DFT results

crystal; symmetry; method; result
Co2MoNb2Ta; Fmm2; DFT (r2SCAN); ρ × λ (worst axis) 16.0 ×10⁻¹⁶ Ω m²
GaHf2N; P63/mmc; DFT (r2SCAN); ρ × λ (worst axis) 19.1 ×10⁻¹⁶ Ω m²
Bi2Sc3Te; C2/m; r²SCAN+rVV10; ρ × λ (worst axis) 26.9 ×10⁻¹⁶ Ω m²
Fe2Pd8In; C2/m; DFT (r2SCAN); "ρ × λ (worst axis) 16.0 ×10⁻¹⁶ Ω m²; spin polarisation of the current 60 %"
TaNb2O6; P42/mnm; DFT (r2SCAN); ρ × λ (worst axis) 133 ×10⁻¹⁶ Ω m²
MgNbNi2; P4/mmm; DFT (r2SCAN); ρ × λ (worst axis) 16.4 ×10⁻¹⁶ Ω m²
Pt3Cu4Au; I4/mmm; DFT (r2SCAN); ρ × λ (worst axis) 15.3 ×10⁻¹⁶ Ω m²
CaInMg; I4/mmm; DFT (r2SCAN); ρ × λ (worst axis) 21.7 ×10⁻¹⁶ Ω m²
PdSe2Y3; Fddd; DFT (r2SCAN); ρ × λ (worst axis) 45.6 ×10⁻¹⁶ Ω m²
LaSc2MgAu4; R-3m; DFT (r2SCAN); ρ × λ (worst axis) 21.9 ×10⁻¹⁶ Ω m²
AsLa4PS2; P2/m; r²SCAN+rVV10; ρ × λ (worst axis) 22.4 ×10⁻¹⁶ Ω m²
Fe2Pt8Rh; C2/m; DFT (r2SCAN); "ρ × λ (worst axis) 17.7 ×10⁻¹⁶ Ω m²; spin polarisation of the current 25 %"
Al3Gd3Ge2Pd; P-62m; DFT (r2SCAN); ρ × λ (worst axis) 38.0 ×10⁻¹⁶ Ω m²
Nb5VRu2; I4/mmm; DFT (r2SCAN); ρ × λ (worst axis) 12.0 ×10⁻¹⁶ Ω m²
CaPd2Si2; P4/nmm; DFT (r2SCAN); ρ × λ (worst axis) 27.5 ×10⁻¹⁶ Ω m²
EuH5La; I41md; DFT (r2SCAN); "ρ × λ (worst axis) 95.7 ×10⁻¹⁶ Ω m²; spin polarisation of the current -29 %"
Mg2CuAu5; Pbam; DFT (r2SCAN); ρ × λ (worst axis) 11.1 ×10⁻¹⁶ Ω m²
CrIrO4; Cmmm; r²SCAN+U; "ρ × λ (worst axis) 27.1 ×10⁻¹⁶ Ω m²; spin polarisation of the current -3 %"
La2MgZrO; P4/mmm; DFT (r2SCAN); ρ × λ (worst axis) 22.3 ×10⁻¹⁶ Ω m²
GaGePt4; P4/mmm; DFT (r2SCAN); ρ × λ (worst axis) 18.0 ×10⁻¹⁶ Ω m²
FeGe2Zr2; P4/mbm; DFT (r2SCAN); ρ × λ (worst axis) 42.0 ×10⁻¹⁶ Ω m²
CoNi7Pt4; P-1; DFT (r2SCAN); "ρ × λ (worst axis) 9.64 ×10⁻¹⁶ Ω m²; spin polarisation of the current 40 %"
NbPt4V; Pmmm; DFT (r2SCAN); ρ × λ (worst axis) 33.2 ×10⁻¹⁶ Ω m²
MgMn2Zr3; P4/mmm; DFT (r2SCAN); "ρ × λ (worst axis) 19.1 ×10⁻¹⁶ Ω m²; spin polarisation of the current 28 %"
Al3Sc12Zr; P4/mmm; DFT (r2SCAN); "ρ × λ (worst axis) 42.2 ×10⁻¹⁶ Ω m²; spin polarisation of the current 10 %"
GaGeLaPt2; P4/nmm; DFT (r2SCAN); ρ × λ (worst axis) 33.4 ×10⁻¹⁶ Ω m²
Rh3ScSn2; P-3m1; DFT (r2SCAN); ρ × λ (worst axis) 16.7 ×10⁻¹⁶ Ω m²
Ga2HfMo; Pnma; DFT (r2SCAN); ρ × λ (worst axis) 36.5 ×10⁻¹⁶ Ω m²
Zr2Ta; C2/m; DFT (r2SCAN); ρ × λ (worst axis) 22.1 ×10⁻¹⁶ Ω m²
FrPd2Sb; Pmmn; r²SCAN+rVV10; ρ × λ (worst axis) 143 ×10⁻¹⁶ Ω m²
GdGeSn; Cmcm; DFT (r2SCAN); ρ × λ (worst axis) 42.5 ×10⁻¹⁶ Ω m²
BCoIr2Sc; P4/mmm; DFT (r2SCAN); "ρ × λ (worst axis) 28.5 ×10⁻¹⁶ Ω m²; spin polarisation of the current 12 %"